According to DFT-r2SCAN, Re2Ti2SrBa3O12 (#194) has a total magnetic moment per atom of 0.00 μB per atom.
At the DFT-PBE level, Sc2YLaO6 (#31) shows a total magnetic moment per atom of 0.00 μB per atom.
According to r2SCAN+D4, GeP (germanium phosphide) (#123) has a total magnetic moment per atom of 0.00 μB per atom.
According to DFT-PBE, Ni13Lu5 (#166) has a total magnetic moment per atom of 0.06 μB per atom.
According to DFT-r2SCAN, GdVO4 (P3121) has a total magnetic moment per atom of 1.17 μB per atom.
According to DFT-HSE06, Cs2SbCl6 (#141) has a total magnetic moment per atom of 0.00 μB per atom.
According to HSEsol, ZrCuKS3 (#63) has a total magnetic moment per atom of 0.00 μB per atom.
At the DFT-r2SCAN level, RhLaSb (#62) shows a total magnetic moment per atom of 0.00 μB per atom.
At the DFT-PBEsol level, Zr2BBi (#194) shows a total magnetic moment per atom of 0.00 μB per atom.
According to DFT-r2SCAN, Nb3ScO6 (#193) has a total magnetic moment per atom of 0.00 μB per atom.
At the DFT-r2SCAN level, InHgAg5Pd (#123) shows a total magnetic moment per atom of 0.00 μB per atom.
According to DFT-HSE06, NbNaO2 (#187) has a total magnetic moment per atom of 0.00 μB per atom.
At the r2SCAN+U level, MoNiO3 (#2) (remark: the magnetic order is undecided) shows a total magnetic moment per atom of 0.00 μB per atom.
According to DFT-PBEsol, AlTiAu2 (#225) has a total magnetic moment per atom of 0.00 μB per atom.
At the DFT-r2SCAN level, HgLiAsO4 (#82) shows a total magnetic moment per atom of 0.00 μB per atom.
According to r2SCAN+rVV10, LuErCl6 (#5) (remark: 4f moments left out) has a total magnetic moment per atom of 0.00 μB per atom.